formula & space group & system & functional & result \\
\hline
Hg2GeO4 & Fddd & at 300 K & r2SCAN+rVV10 & median phonon group velocity (heat-carrying modes, minimum-κ direction) 1.0 km/s; median τ of heat-carrying phonons along the direction of lowest κ 15 ps \\
U2(C2O4)F6·2H2O & C2/c & at 300 K & r2SCAN+U & κ-weighted median phonon speed 2.6 km/s \\
scandium indium sulfide (ScInS₃) & Cmc2₁, no. 36 & evaluated at temperature T = 600 K & r2SCAN+rVV10 & median phonon group velocity (heat-carrying modes, minimum-κ direction) 1.7 km/s; median τ of heat-carrying phonons along the direction of lowest κ 33 ps \\
rubidium manganese selenide (Rb₂MnSe₂) & Ibam, no. 72 & evaluated at temperature T = 300 K & r2SCAN+rVV10 & median phonon group velocity (heat-carrying modes, minimum-κ direction) 0.97 km/s; median τ of heat-carrying phonons along the direction of lowest κ 5.4 ps \\
Mg₃Si₂O₉H₄ & P31m, no. 157 & evaluated at temperature T = 300 K & r2SCAN+rVV10 & κ-weighted median phonon speed 4.5 km/s \\
PdNb2O6 & C2/c & at 300 K & r2SCAN & κ-weighted median phonon group velocity for transport along the most conductive direction 2.6 km/s; median phonon scattering time for heat-carrying modes in the direction of best heat conduction 8.1 ps \\
BaMoSbO6 & P312 & at 600 K & r2SCAN+U & κ-weighted median phonon group velocity for transport along the most conductive direction 2.0 km/s; median phonon scattering time for heat-carrying modes in the direction of best heat conduction 2.7 ps \\
Ta₃SBr₇ & Cm, no. 8 & evaluated at temperature T = 300 K & r2SCAN+rVV10 & median phonon group velocity (heat-carrying modes, minimum-κ direction) 1.2 km/s; median τ of heat-carrying phonons along the direction of lowest κ 46 ps \\
aluminum selenide (AlSe) & C2/m, no. 12 & evaluated at temperature T = 300 K & r2SCAN+rVV10 & κ-weighted median phonon group velocity for transport along the most conductive direction 1.8 km/s; median phonon scattering time for heat-carrying modes in the direction of best heat conduction 17 ps \\
β-VO₅P & Pnma, no. 62 & evaluated at temperature T = 300 K & r2SCAN & κ-weighted median phonon group velocity for transport along the most conductive direction 2.8 km/s; median phonon scattering time for heat-carrying modes in the direction of best heat conduction 5.2 ps \\
CsV3O8 & P21/m & at 600 K & r2SCAN & κ-weighted median phonon group velocity for transport along the most conductive direction 1.5 km/s; median phonon scattering time for heat-carrying modes in the direction of best heat conduction 2.3 ps \\
Ca2ZnHfS5 & Cmc21 & at 300 K & r2SCAN & median phonon group velocity (heat-carrying modes, minimum-κ direction) 1.2 km/s; median τ of heat-carrying phonons along the direction of lowest κ 7.0 ps \\
CrTeSe₄ & C2/m, no. 12 & evaluated at temperature T = 300 K & r2SCAN+rVV10 & κ-weighted median phonon group velocity for transport along the most conductive direction 1.9 km/s; median phonon scattering time for heat-carrying modes in the direction of best heat conduction 17 ps \\
VO2 & I4/m & at 600 K & r2SCAN+U & median phonon group velocity (heat-carrying modes, minimum-κ direction) 3.4 km/s; median τ of heat-carrying phonons along the direction of lowest κ 11 ps \\
V3S4 & P63/m & at 600 K & r2SCAN & median phonon group velocity (heat-carrying modes, minimum-κ direction) 2.3 km/s; median τ of heat-carrying phonons along the direction of lowest κ 6.7 ps \\
silver nickel aluminum fluoride (AgNiAlF₆) & P-31c, no. 163 & evaluated at temperature T = 300 K & r2SCAN+U & median phonon group velocity (heat-carrying modes, minimum-κ direction) 1.3 km/s; median τ of heat-carrying phonons along the direction of lowest κ 4.6 ps \\